r²SCAN run on tetragonal Ag9Zn2Ga in No. 123 finished: number of 4d electrons per silver atom in filled states = 9.9, band center ε_4d − EF of occupied Ag states = -5.06 eV, number of 3d electrons per zinc atom in filled states = 10, band center ε_3d − EF of occupied Zn states = -7.70 eV, number of 4s electrons per gallium atom in filled states = 1.5, band center ε_4s − EF of occupied Ga states = -6.34 eV
r²SCAN run on monoclinic Gd2SiO5 in No. 14 finished: number of 2p electrons per oxygen atom in filled states = 5.0, VBM-referenced center of mass of the occupied O 2p partial DOS = -2.07 eV
r²SCAN run on rhombohedral Rh2AuSi4 in No. 166 finished: number of 4d electrons per rhodium atom in filled states = 8.4, band center ε_4d − EF of occupied Rh states = -3.79 eV, number of 5d electrons per gold atom in filled states = 9.5, band center ε_5d − EF of occupied Au states = -5.43 eV, number of 3p electrons per silicon atom in filled states = 2.7, band center ε_3p − EF of occupied Si states = -4.26 eV
r2SCAN+rVV10 run on B2 CsBr finished: number of 5p electrons per cesium atom in filled states = 6.0, VBM-referenced center of mass of the occupied Cs 5p partial DOS = -6.68 eV, number of 4p electrons per bromine atom in filled states = 5.8, VBM-referenced center of mass of the occupied Br 4p partial DOS = -0.54 eV
r²SCAN run on langasite-type La3Zn3SbSi2O14 finished: number of 5s electrons per antimony atom in filled states = 0.7, VBM-referenced center of mass of the occupied Sb 5s partial DOS = -7.49 eV, number of 5p electrons per antimony atom in filled states = 1.0, VBM-referenced center of mass of the occupied Sb 5p partial DOS = -4.21 eV, number of 3p electrons per silicon atom in filled states = 0.9, VBM-referenced center of mass of the occupied Si 3p partial DOS = -4.18 eV
r²SCAN run on monoclinic FeAsTe in No. 4 finished: number of 5s electrons per tellurium atom in filled states = 1.8, VBM-referenced center of mass of the occupied Te 5s partial DOS = -11.80 eV, number of 5p electrons per tellurium atom in filled states = 4.0, VBM-referenced center of mass of the occupied Te 5p partial DOS = -3.78 eV
r2SCAN+rVV10 run on monoclinic Tl2BaGeBr6 in No. 14 finished: number of 6s electrons per thallium atom in filled states = 2.0, VBM-referenced center of mass of the occupied Tl 6s partial DOS = -3.62 eV, number of 6p electrons per thallium atom in filled states = 0.8, number of 5p electrons per barium atom in filled states = 6.0, VBM-referenced center of mass of the occupied Ba 5p partial DOS = -11.92 eV, number of 4s electrons per germanium atom in filled states = 2.0
r2SCAN+rVV10 run on monoclinic C9H16O5S in No. 4 finished: number of 2p electrons per carbon atom in filled states = 2.7, VBM-referenced center of mass of the occupied C 2p partial DOS = -5.18 eV, number of 1s electrons per hydrogen atom in filled states = 0.7, VBM-referenced center of mass of the occupied H 1s partial DOS = -5.21 eV, number of 2p electrons per oxygen atom in filled states = 4.6, VBM-referenced center of mass of the occupied O 2p partial DOS = -3.93 eV
r²SCAN run on tetragonal ScMg3In4 in No. 139 finished: number of 3d electrons per scandium atom in filled states = 2.0, band center ε_3d − EF of occupied Sc states = -1.67 eV, number of 5s electrons per indium atom in filled states = 1.3, band center ε_5s − EF of occupied In states = -5.71 eV, number of 5p electrons per indium atom in filled states = 2.7, band center ε_5p − EF of occupied In states = -2.97 eV
r2SCAN+rVV10 run on tetragonal FrYTe4 in No. 125 finished: number of 4d electrons per yttrium atom in filled states = 1.9, number of 5s electrons per tellurium atom in filled states = 1.8, VBM-referenced center of mass of the occupied Te 5s partial DOS = -11.50 eV, number of 5p electrons per tellurium atom in filled states = 4.4, VBM-referenced center of mass of the occupied Te 5p partial DOS = -3.00 eV
r²SCAN run on rhombohedral Ba2RhPdGa6 in No. 166 finished: number of 4s electrons per gallium atom in filled states = 1.2, band center ε_4s − EF of occupied Ga states = -6.42 eV, number of 4p electrons per gallium atom in filled states = 2.3, band center ε_4p − EF of occupied Ga states = -3.01 eV
r²SCAN run on tetragonal Y2MgZn3Ga4 in No. 115 finished: number of 4d electrons per yttrium atom in filled states = 2.2, band center ε_4d − EF of occupied Y states = -2.26 eV, number of 3d electrons per zinc atom in filled states = 9.9, band center ε_3d − EF of occupied Zn states = -7.72 eV, number of 4s electrons per gallium atom in filled states = 1.3, band center ε_4s − EF of occupied Ga states = -6.70 eV
r2SCAN+rVV10 run on monoclinic Pt2RhSe6 in No. 12 finished: number of 5d electrons per platinum atom in filled states = 8.4, band center ε_5d − EF of occupied Pt states = -4.10 eV, number of 4d electrons per rhodium atom in filled states = 8.0, band center ε_4d − EF of occupied Rh states = -2.58 eV, number of 4p electrons per selenium atom in filled states = 4.2, band center ε_4p − EF of occupied Se states = -3.61 eV
r²SCAN run on ZrNbAlC in P63mc finished: number of 2p electrons per carbon atom in filled states = 3.2, band center ε_2p − EF of occupied C states = -3.89 eV
r²SCAN run on triclinic Ba3Sb2O6 in No. 2 finished: number of 5p electrons per barium atom in filled states = 5.9, VBM-referenced center of mass of the occupied Ba 5p partial DOS = -11.40 eV, number of 5s electrons per antimony atom in filled states = 1.3, VBM-referenced center of mass of the occupied Sb 5s partial DOS = -6.28 eV, number of 5p electrons per antimony atom in filled states = 1.8, VBM-referenced center of mass of the occupied Sb 5p partial DOS = -3.22 eV
r²SCAN run on zinc blende SnGe finished: number of 5s electrons per tin atom in filled states = 1.3, band center ε_5s − EF of occupied Sn states = -7.99 eV, number of 5p electrons per tin atom in filled states = 2.4, band center ε_5p − EF of occupied Sn states = -3.55 eV, number of 4s electrons per germanium atom in filled states = 1.4, band center ε_4s − EF of occupied Ge states = -9.03 eV